Na3CrMo2O6 [C2/m] | PBEsol (remark: not the ground state) | unit cell volume 244.3 Å³ | number of atoms in the cell 24
Nb2SC MAX phase [P63/mmc] | PBEsol | unit cell volume 106.9 Å³ | number of atoms in the cell 8 | volume per atom 13.36 Å³
GeBi2Te4 [R-3m] | GFN1-xTB (tight binding) (remark: doubtful: it relaxed to a cell whose proportions differ from the given one's by over 8%) | unit cell volume (hexagonal axes, Z = 3) 571.8 Å³
Na2TiWN4 [I-4] | MS-PBEl | unit cell volume 241.9 Å³ | number of formula units Z 2
Mg2Zn3S4Te [R3m] | BLYP+D3 | unit cell volume (hexagonal axes) 690.1 Å³ | number of formula units Z 3 | volume per atom 23.00 Å³
Sr2Cu3AgP4 [P-4m2] | r2SCAN | unit cell volume 176.4 Å³ | number of atoms in the cell 10 | volume per atom 17.64 Å³
NaBiSe2 [Fd-3m] | r²SCAN+rVV10 | unit cell volume 1683 Å³ | number of formula units Z 16 | volume per atom 26.30 Å³
BaV3O7 [Pmmn] | PBE+U | unit cell volume (Z = 2) 345.0 Å³